Crystal, Space group, Theory, Result
CsThI2Cl3, Imma, r2SCAN meta-GGA, volume of the conventional unit cell (Z = 4) 1315 Å³
PbSi3CGe3, Amm2, DFT-LDA, unit cell volume 297.8 Å³; number of atoms in the cell 16
aluminum antimonide (AlSb), -, PET-OMAD-S (machine-learned potential), volume of the unit cell (8 atoms) 233.2 Å³
TiSeS, P-4m2, rev-vdW-DF2, cell volume 154.1 Å³; number of atoms in the cell 6
Sc-Au compound ScAu2, I4/mmm, DFT-LDA, unit cell volume (6 atoms) 104.7 Å³
magnesium mercury selenide MgHg4Se5, I-4m2, HISS, cell volume 565.1 Å³; number of formula units Z 2
Pb3GeSn2, P3m1, DFT (PBEsol), conventional cell volume (12 atoms) 425.3 Å³; volume per atom 35.44 Å³
chalcopyrite ZnGeP2, I-42d, r2SCAN meta-GGA, unit cell volume 318.4 Å³; number of formula units Z 4; volume per atom 19.90 Å³